DFT results

Compound  Symmetry  Method  Result
trigonal MgBi2O6  No. 162  rSCAN  unit cell volume 115.1 Å³; number of atoms in the cell 9
monoclinic Ce2Co2Si3Ge3  No. 5  SOGGA11  cell volume V 350.4 Å³; number of formula units Z 2
Sr2AlNbO6  Fm-3m  PBEsol  volume of the unit cell (Z = 4) 468.8 Å³
Y3Ag4Sn4  C2/m  r²SCAN  volume of the conventional unit cell 510.4 Å³; number of formula units Z 2
cubic Fe7W  No. 229  LDA  volume of the unit cell (16 atoms) 178.1 Å³
hexagonal ThAg2  No. 191  AM05  unit cell volume (Z = 1) 65.97 Å³; volume per atom 21.99 Å³
hcp platinum  -  r²SCAN  cell volume (2 atoms) 30.90 Å³
FeAuSi2  P21  r²SCAN  unit cell volume (80 atoms) 1109 Å³
tetragonal WIn2OF5  No. 107  PBEsol  unit cell volume 326.0 Å³; number of atoms in the cell 18
triclinic Rb3Ba2W2O8(AsO4)  No. 2  r2SCAN0  volume of the conventional unit cell (Z = 2) 834.0 Å³
tetragonal Ti6AlSn  No. 123  optB88-vdW  unit cell volume 136.9 Å³; number of formula units Z 1
monoclinic K2Nb4V2O13  No. 12  PBE+U  unit-cell volume (Z = 2) 611.5 Å³; volume per atom 14.56 Å³
orthorhombic GaAlAs2  No. 25  PBEsol  unit cell volume 273.1 Å³; number of formula units Z 3
VCo3  I4/mmm  PBEsol  unit cell volume 84.57 Å³; number of atoms in the cell 8
monoclinic BaAgBiSe3  No. 11  r²SCAN  unit cell volume (Z = 2) 351.4 Å³
orthorhombic MgAu3  No. 63  r²SCAN  volume of the unit cell 1104 Å³; number of formula units Z 16
CoB  Cmcm  r²SCAN  volume of the unit cell (Z = 4) 61.04 Å³
monoclinic Na2CuF4  No. 14  SevenNet-l3i5 (machine-learned potential)  unit cell volume (14 atoms) 179.2 Å³
monoclinic CaHgO2  No. 12  r²SCAN  cell volume V 137.9 Å³; number of formula units Z 2
tetragonal LiSr2CuO4  No. 123  PBEsol  unit cell volume (Z = 1) 103.7 Å³
tetragonal Th2AsP2  No. 129  rev-vdW-DF2  unit cell volume (10 atoms) 239.2 Å³
TaCoCu2Al4  P4/mmm  PBEsol  volume of the unit cell (8 atoms) 108.4 Å³; volume per atom 13.55 Å³
MAX-phase Ti2CGe  -  LDA  cell volume 101.4 Å³; number of formula units Z 2; volume per atom 12.67 Å³
Li2BaGa2O2N2  P42/m  r²SCAN  volume of the conventional unit cell (18 atoms) 222.3 Å³; volume per atom 12.35 Å³
skippenite (Bi2Se2Te)  -  PET-OMat-S+D3(BJ) (machine-learned potential)  unit-cell volume (hexagonal axes) 452.0 Å³; number of atoms in the cell 15
high-temperature tetragonal niobium oxyphosphate  -  PBEsol  cell volume V 169.4 Å³; number of atoms in the cell 14
tetragonal InAlCl4  No. 88  r2SCAN+rVV10  volume of the unit cell (24 atoms) 676.3 Å³; volume per atom 28.18 Å³
rhombohedral Sc2Rh3In  No. 166  r²SCAN  conventional cell volume (hexagonal axes, Z = 3) 316.1 Å³
MnP-type iridium monosilicide  -  r²SCAN  cell volume V (8 atoms) 113.0 Å³
Zn6SeS5  P-62m  r²SCAN  unit cell volume (12 atoms) 202.1 Å³
monoclinic In4S2Se3Te  No. 6  PET-OMAD-S+D3(BJ) (machine-learned potential)  unit cell volume 241.1 Å³; number of formula units Z 1
monoclinic Rb3AuBi2  No. 15  r2SCAN+rVV10  unit cell volume 939.1 Å³; number of atoms in the cell 24; volume per atom 39.13 Å³